Simulation summary

Compound	Symmetry	Method	Result
zinc phosphorus trisulfide	C2/m, monoclinic	PBEsol	volume of the unit cell (Z = 2) 400.6 Å³
FeSi₃₁B₁₆P₁₆	C2, monoclinic	r2SCAN	volume of the unit cell 1937 Å³; number of formula units Z 2
SnPd	P2₁3, cubic	PBEsol	volume of the unit cell 146.7 Å³; number of atoms in the cell 8
Zr2SnO5	P21/c	r2SCAN+rVV10	volume of the unit cell (64 atoms) 836.5 Å³
LaLuSe3	Pnma	r2SCAN+rVV10	volume of the unit cell (40 atoms) 1070 Å³
AlB2-type holmium diboride	-	rev-vdW-DF2	volume of the unit cell (Z = 1) 35.37 Å³
c-silicon	-	r2SCAN	volume of the unit cell (8 atoms) 161.0 Å³
Ag₃POSe₃	Cm, monoclinic	r2SCAN	volume of the unit cell (16 atoms) 364.3 Å³
Mg₃Cd₃S₂Se₄	P3m1, trigonal	B3LYP	volume of the unit cell (12 atoms) 328.4 Å³; volume per atom 27.36 Å³
ZnCdTeSe	R3m, rhombohedral	Stillinger-Weber (force field)	volume of the unit cell (hexagonal axes) 336.9 Å³; number of atoms in the cell 12
Co₂Mn₂N	Cmmm, orthorhombic	MACE-MPA-0 (machine-learned potential)	volume of the unit cell 105.3 Å³; number of atoms in the cell 10
CsIF	I4/mmm, tetragonal	WC	volume of the unit cell (12 atoms) 380.4 Å³; volume per atom 31.70 Å³
ThCa₂TeS₃	Amm2, orthorhombic	PBEsol	volume of the unit cell (14 atoms) 389.3 Å³
AgCsO₂	Cmcm, orthorhombic	r2SCAN+rVV10	volume of the unit cell (Z = 4) 371.5 Å³
AuKS₂	P4/mbm, tetragonal	r2SCAN	volume of the unit cell (8 atoms) 198.6 Å³
GaMn₃Y₃	Cmcm, orthorhombic	PBE	volume of the unit cell (Z = 4) 576.0 Å³
CaI2	R-3m	rVV10	volume of the unit cell (hexagonal axes, 18 atoms) 722.7 Å³; volume per atom 40.15 Å³
W₂₄N₄₇H	C2, monoclinic	r2SCANh	volume of the unit cell (144 atoms) 2886 Å³; volume per atom 20.04 Å³
SnTi₂Ba₃O₉	P-3m1, trigonal	r2SCAN	volume of the unit cell 197.7 Å³; number of atoms in the cell 15
Fe₂KSe₃	Cmcm, orthorhombic	PBEsol	volume of the unit cell 520.0 Å³; number of atoms in the cell 24
Nb₂GaScO₈	P-1, triclinic	MACE-MPA-0 (machine-learned potential)	volume of the unit cell 278.5 Å³; number of formula units Z 2
Mo₃Nb₈CrO₃₂	P1, triclinic	r2SCAN	volume of the unit cell (Z = 1) 613.8 Å³
NiMo₃	Cmmm, orthorhombic	PBEsol	volume of the unit cell (Z = 2) 112.8 Å³
TiHfB₂	Pmn2₁, orthorhombic	PBEsol	volume of the unit cell 92.57 Å³; number of formula units Z 2; volume per atom 11.57 Å³